{"compound": "Ta4Nb3VW4Mo4", "space_group": "Amm2, no. 38", "method": "PET-MAD-S 1.6 (machine-learned potential)", "speed of sound (shear waves, polycrystal) [km/s]": 2.195, "elastic-constant Debye temperature TD [K]": 287.4}
{"compound": "MgHfZnCd", "space_group": "I4/mmm, no. 139", "method": "PET-OMAD-S (machine-learned potential)", "speed of sound (shear waves, polycrystal) [km/s]": 2.247, "elastic-constant Debye temperature TD [K]": 280.6}
{"compound": "Ti6Se5O", "space_group": "P-62m, no. 189", "method": "HSE06", "speed of sound (shear waves, polycrystal) [km/s]": 3.741, "elastic-constant Debye temperature TD [K]": 494.8}
{"compound": "K4Li4SeSTe2", "space_group": "I4mm", "method": "HSEsol+SOC", "speed of sound (shear waves, polycrystal) [km/s]": 2.280, "elastic-constant Debye temperature TD [K]": 255.2}
{"compound": "Ti2FeF9", "space_group": "P-3m1", "method": "PBEsol", "speed of sound (shear waves, polycrystal) [km/s]": 3.683, "elastic-constant Debye temperature TD [K]": 501.5}